Computed values

Q: What does r²SCAN give for Sn3Pt2NiSc3 (space group P-62m)?
A: The shear modulus μ is 64.2 GPa, the elastic modulus is 165 GPa, the Poisson ratio is 0.28, the density is 9.28 g/cc, the modulus of hydrostatic compression is 125 GPa and the AU is 0.27.

Q: What does r²SCAN give for Cs2Ag4CdFe6F26 (space group C2/m)?
A: The formation energy from the elements is -2.38 eV/atom.

Task: estimate the r²SCAN result for WRu3Si2 (space group P4/mmm).
Answer: average formation energy E_f for a vacancy set 1.78 eV

Q: What does r²SCAN+U give for Cr4FeMgO8 (space group Cm)?
A: The VB effective density of states at 300 K is 7.4e+20 cm^-3, the valence-band separation Ev1 − Ev2 within the VBM spin channel is 0.69 eV and the absolute energy difference between the majority- and minority-spin VBMs is 0.96 eV.

Q: What does r²SCAN give for NiHfB2 (space group Cmcm)?
A: The average volume per atom is 10.0 A^3/atom.

Task: estimate the r²SCAN result for CuTiF6 (space group P-1) (at 300 K).
Answer: lattice thermal conductivity along the a axis 2.9 W/mK, κL along b 2.3 W/mK and c-axis lattice thermal conductivity 3.8 W/mK

Q: What does r²SCAN give for Ga4Ru2NiSc (space group R-3m)?
A: The color coordinate L* is 80, the a* value is -1, the yellowness (b*) is 0.00 and the metric chroma C*ab is 1.

Q: What does HISS give for a (11-20)-oriented surface of LaCsTe2 (space group R3m) (11.7 Å slab)?
A: The E_vac − E_CBM is 2.33 eV.

Task: estimate the r²SCAN result for SiGe5O12 (space group Cm) (under 4.5 GPa).
Answer: a 11.75 Å, lattice parameter b 9.255 Å, lattice parameter c 4.644 Å, density 4.169 g/cc, mean nearest-neighbor separation 1.689 Å and shortest bond length from O to its first coordination sphere 1.595 Å

Q: What does r²SCAN shifted to the HSE06 gap give for PdY2O4 (space group Pbca)?
A: The refractive index along the a axis at 589 nm is 2.74, the refractive index for 589 nm light polarised parallel to the b-axis is 2.78 and the refractive index n in the crystallographic c direction at λ = 589 nm is 2.05.

Q: What does r²SCAN give for Ga2GeO5 (space group Pnnm)?
A: The average volume per atom is 12.3 A^3/atom.

Q: What does r²SCAN+rVV10 give for SnSe(100) (Pnma) covered by hexagonal CdS(10-10)?
A: The work of separation per unit area is 0.423 J/m2, the shortest distance across the interface is 2.76 Å and the interfacial dipole is 0.712 eV.

Task: estimate the HSE06 result for Ag2BiAsO6 (space group C2) (-1.2% uniaxial strain along [100]).
Answer: E_strained − E_unstrained 1.071 meV per atom and uniaxial normal stress (compression negative) -1.934 GPa

Task: estimate the r²SCAN+rVV10 result for PdSeO3 (space group C2/m).
Answer: in-plane me* 0.85 mₑ, electron effective mass for density of states calculations 2.0 mₑ, effective density of states in the conduction band at 300 K 6.9e+19 cm^-3, splitting between the lowest and second-lowest conduction bands 1.35 eV, effective mass of holes 2.1 mₑ and in-plane hole effective mass 1.4 mₑ

Q: What does r²SCAN with HSE06 band edges give for interstitial Cu in Y3Cu3Sb4 (space group I-43d) (in the growth that favours it most)?
A: The E_form (EF at midgap) is 1.24 eV.

Task: estimate the r²SCAN result for CrGaS3 (space group Pnma) (at a temperature of 300 K).
Answer: median heat-carrier MFP 120 nm, median vg of heat-carrying phonons 2.5 km s⁻¹ and τ_median of heat-conducting phonons 45 ps

Task: estimate the r²SCAN0 result for Al7PtF24 (space group P-1).
Answer: calculated bandgap energy 4.28 eV

Q: What does MS1 give for Sn2NbS6 (space group R-3)?
A: The DOS within ~0.2 eV of EF is 0.254 states/eV per atom.

Task: estimate the HSE06+SOC result for electrons in In2Sn2O7 (space group Fd-3m).
Answer: Seebeck coefficient at 900 K and a carrier concentration of 1e+18 cm⁻³ -435 μV/K, Seebeck coefficient at 900 K and a carrier concentration of 1e+19 cm⁻³ -243 μV/K and Seebeck coefficient at 900 K and a carrier concentration of 1e+20 cm⁻³ -88 μV/K

Q: What does r²SCAN give for Ni2Ge (space group Pnma)?
A: The DOS(EF) is 0.51 per eV per atom.

Task: estimate the r²SCAN+rVV10 result for MgTeMoO6 (space group P2_12_12) (+2% equibiaxial strain in (001)).
Answer: E_strained − E_unstrained 6.712 meV per atom and mean in-plane stress (negative in compression) 4.321 GPa

Task: estimate the PBEsol result for ordered Mg0.5Zn0.5O (space group P4/mmm) (superlattice with 3/3 periodicity).
Answer: density 5.293 g/cc, mean nearest-neighbor separation 2.107 Å, a 2.999 Å, lattice parameter c 12.73 Å, mean nearest-neighbour (NN) distance of magnesium for a coordination number of 6 2.115 Å and mean nearest-neighbour (NN) distance of zinc for a coordination number of 6 2.127 Å

Task: estimate the LDA result for CoRuZrSc (space group F-43m) (remark: without LO-TO splitting).
Answer: maximum zone-center phonon frequency (no LO-TO splitting) 262 cm⁻¹

Q: What does r²SCAN+rVV10 give for C11H20N2O3 (space group P1)?
A: The shear modulus μ is 7.7 GPa, the elastic modulus is 19.6 GPa, the Poisson ratio is 0.28, the density is 1.31 g/cc, the modulus of hydrostatic compression is 13.3 GPa and the AU is 1.2.

Task: estimate the r²SCAN+rVV10 result for PdF5 (space group C2/c).
Answer: saturation magnetization 0.16 T

Task: estimate the r²SCAN result for BaAl4 (space group I4/mmm).
Answer: nearest-neighbour Al–Al distance 2.70 Å and shortest Ba–Al bond length 3.50 Å

Task: estimate the PBEsol result for ZrCa2SiO6 (space group P4/mmm) (superlattice with 1/1 periodicity).
Answer: bulk modulus B0 179 GPa

Task: estimate the r²SCAN+U result for UTl2F7 (space group C2/c).
Answer: Vzz(Tl) 3.61 ×10²¹ V/m² and η of the EFG at Tl 0.17

Task: estimate the r²SCAN result for AgHf2Sc2 (space group I4/mmm).
Answer: formation energy from the elements -0.06 eV/atom

Task: estimate the r²SCAN result for In3Co (space group P4_2/mnm) (at a temperature of 300 K).
Answer: median heat-carrier MFP 26 nm, median vg of heat-carrying phonons 1.8 km s⁻¹ and τ_median of heat-conducting phonons 13 ps

Q: What does r²SCAN give for the O 1s core level of Ba4Sn3O10 (space group I4/mmm) (reference: IrO2, in space group 136)?
A: The core-electron binding energy (CEBE) measured from the VB top is 527.77 eV, the core-level binding energy shift is -2.23 eV, the core-level shift excluding final-state screening is -3.71 eV and the screening correction to the initial-state core-level shift is 1.48 eV.

Q: What does r²SCAN+U give for Ni2HgK3F9 (space group P-3m1)?
A: The distance to the convex hull is 24 meV per atom, the density is 4.61 g/cc and the ΔHf (incl. SOC) is -2.485 eV/atom.